At the r²SCAN+D3(BJ) level, NaP2SbSe6 (C2) shows a unit-cell volume (20 atoms) of 529.9 Å³.
At the PBE level, CuPd5P2As2 (Fmm2, no. 42) shows a unit cell volume (40 atoms) of 740.3 Å³.
At the PBEsol level, Ge2Mg2SeS2Te (Cm, no. 8) shows a cell volume (16 atoms) of 335.5 Å³ and a volume per atom of 20.97 Å³.
At the PBE level, Ba2Ta4O11 (Pm) shows a volume of the conventional unit cell of 230.2 Å³ and a number of formula units Z of 1.
At the PBE level, TiAs (titanium monoarsenide) (P63/mmc, no. 194) shows a unit cell volume of 139.6 Å³ and a number of formula units Z of 4.
At the AM05 level, HfZrBSi (P4/mmm) shows a unit cell volume (Z = 1) of 65.79 Å³.
At the r2SCAN level, Mo2IrNi (P4/mmm) shows a unit cell volume (4 atoms) of 55.67 Å³ and a volume per atom of 13.92 Å³.
According to r2SCAN, Zr3Ta3Mo2Si4 (Amm2, no. 38) has a volume of the unit cell of 400.6 Å³, a number of formula units Z of 2 and a volume per atom of 16.69 Å³.
At the PET-OMat-S (machine-learned potential) level, MgCd3Te4 (P3m1, no. 156) shows a unit cell volume of 287.1 Å³ and a number of formula units Z of 1.
According to MACE-MPA-0+D3(BJ) (machine-learned potential), Hf2PtS6 (C2/m, no. 12) has a volume of the conventional unit cell of 366.8 Å³ and a number of atoms in the cell of 18.
At the r²SCAN+SOC level, Cd2Zn2STe2Se (Pm, no. 6) shows a unit cell volume of 222.0 Å³, a number of formula units Z of 1 and a volume per atom of 27.75 Å³.
At the LDA level, CsTcI6 (R-3m) shows a unit cell volume (hexagonal axes) of 952.4 Å³ and a number of atoms in the cell of 24.
According to MS-B86bl, RhAuCu4 (F-43m, no. 216) has a unit-cell volume (24 atoms) of 304.4 Å³.
According to r2SCAN, Hf2Os4SnSi (P4/mmm, no. 123) has a volume of the conventional unit cell of 126.2 Å³, a number of formula units Z of 1 and a volume per atom of 15.78 Å³.
According to PBE, Ta6C2N (P312) has a volume of the conventional unit cell of 123.9 Å³ and a number of formula units Z of 1.
According to MS2, B31 nickel monosilicide has a unit cell volume (8 atoms) of 94.64 Å³.
At the PBEsol+D3(BJ) level, Na4Mg2Se3S (Fmm2, no. 42) shows a unit cell volume of 1032 Å³ and a number of atoms in the cell of 40.
According to GFN1-xTB (tight binding), AlGa3N4 (P3m1, no. 156) has a unit cell volume of 102.5 Å³ and a number of formula units Z of 1.
At the LDA+U level, VI2 (P-3m1) shows a cell volume of 92.16 Å³ and a number of formula units Z of 1.
According to HSE06, rutile PdF2 (P42/mnm) has a unit cell volume (6 atoms) of 85.26 Å³.
According to r2SCAN, HfTi12 (P63/m, no. 176) has a unit cell volume of 460.2 Å³ and a number of atoms in the cell of 26.
According to r2SCAN, Li8Te3O (Pm-3m, no. 221) has a cell volume (Z = 1) of 223.4 Å³.
According to SevenNet-l3i5+D3(BJ) (machine-learned potential), LuScTaNbO8 (P2, no. 3) has a unit cell volume (Z = 1) of 145.4 Å³.
According to PBEsol, CuAgHgSiSe2Te2 (C2, no. 5) has a unit cell volume (16 atoms) of 419.6 Å³.
At the PW91 level, TiNiZn2 (Fm-3m, no. 225) shows a cell volume V of 216.4 Å³ and a number of atoms in the cell of 16.
According to r²SCAN+U, Ba7Mn(BO3)6 (R-3) has a volume of the unit cell (hexagonal axes) of 1397 Å³ and a number of atoms in the cell of 96.
According to PET-OMAD-S (machine-learned potential), W4Mo (Fmmm, no. 69) has a unit-cell volume of 312.7 Å³ and a number of formula units Z of 4.
According to PBEsol, Pb5S2I6 (C2/m) has a unit-cell volume of 910.8 Å³, a number of atoms in the cell of 26 and a volume per atom of 35.03 Å³.
According to r2SCAN, CaIr4As12 (Im-3) has a volume of the unit cell (Z = 2) of 635.8 Å³.
According to r2SCAN, NaLiCO3 (P-62m) has a cell volume V (Z = 3) of 198.2 Å³.
According to r²SCAN+rVV10, MgSc2HfTe6 (P-31m, no. 162) has a volume of the conventional unit cell of 589.2 Å³ and a number of formula units Z of 2.
At the PET-MAD-S 1.6 (machine-learned potential) level, Na2AgScF6 (Fm-3m, no. 225) shows a cell volume (Z = 4) of 645.6 Å³.